DFT results

Crystal; Space group; Method; Bulk modulus B_0 [GPa]
Cr2V5Ta; I4/mmm; MACE-MPA-0 (machine-learned potential); 213
V2CrS4; C2/m; r²SCAN; 84
ordered Ga0.4Al0.6As0.6Sb0.4; Imm2; MACE-MPA-0+D3(BJ) (machine-learned potential); 69
MgGa2Al6; C2/m; r²SCAN; 76
Mg2ZnPb3Se3Te3; P31m; PET-MAD-S 1.6 (machine-learned potential); 33
cheremnykhite (V2Zn3Pb3TeO14); -; r²SCAN; 64
Ti2W; P-3m1; r²SCAN; 165
Er2Li2B2SeO10; P2_1/c; r²SCAN; 97
KHClI; Pm; PET-OMat-S (machine-learned potential); 6
Bi4Ag3YBa2; P-4m2; r2SCAN+rVV10; 46
InAg3Mg2; P-3m1; r²SCAN; 77
RhZn4; I4/m; r²SCAN; 133